Simulation summary

- RbCoPuS3 [No. 63]: r2SCAN net magnetic moment 0.00 μB/atom
- Li7TaO6 [No. 146]: r²SCANh net magnetic moment 0.00 μB/atom
- BaIrRhO6 [P-31m]: LDA net magnetic moment 0.00 μB/atom
- hexagonal Ce2Ni7: r2SCAN net magnetic moment 0.05 μB/atom; vs experimental value: saturation moment per atom 0.0289 μB (probably not fully saturated)
- HgAl2O(BO3)2 [No. 155]: r2SCAN net magnetic moment 0.00 μB/atom
- GaSiO2(BO3) [P21/c]: r2SCAN net magnetic moment 0.00 μB/atom
- NaGeOsO5 [No. 15]: r2SCAN net magnetic moment 0.00 μB/atom
- MgMnV(PO4)2F2 [P1]: r²SCAN+U net magnetic moment 0.00 μB/atom
- Zr5Ni2Sb [I4/mcm]: r2SCAN net magnetic moment 0.00 μB/atom
- Ir2Ge3 [R-3c]: r2SCAN net magnetic moment 0.00 μB/atom
- NiRuF6 [No. 149], -1% uniaxial strain along [1-100]: AM05 net magnetic moment 0.50 μB/atom
- Hf3V3Nb2Co4 [No. 139]: HSE06 net magnetic moment 0.62 μB/atom
- Na4Cu2SbP [No. 38]: r2SCAN net magnetic moment 0.00 μB/atom
- MnTaO4 [No. 2]: r²SCAN+U net magnetic moment 0.00 μB/atom
- TaFe4Al [F-43m]: r2SCAN net magnetic moment 1.28 μB/atom
- TiMnP [No. 189]: r2SCAN net magnetic moment 0.00 μB/atom